Computed values

| Compound | Symmetry | System | Theory | Remark | Result |
|---|---|---|---|---|---|
| magnesium thioaluminate | No. 166 | Al$_{\mathrm{i}}$ | r²SCAN+rVV10 with HSE06 band edges | further charges may be stable | E(2+/3+) - E$_{VBM}$ 0.98 eV; E$_{CBM}$ - E(2+/3+) 2.00 eV; E(+/2+) - E$_{VBM}$ 1.13 eV; E$_{CBM}$ - E(+/2+) 1.85 eV |
| Rb$_6$AuH$_3$Cl$_2$ | No. 12 | - | r²SCAN+rVV10 | - | number of 3p electrons per chlorine atom in filled states 5.8; occupied Cl 3p band centre relative to the VBM -2.39 eV |